Computed values

When HfZrMoN3 (P-6m2, hexagonal) is calculated with r²SCAN+SOC, the unit cell volume is 134.1 Å³, the number of atoms in the cell is 12 and the volume per atom is 11.17 Å³.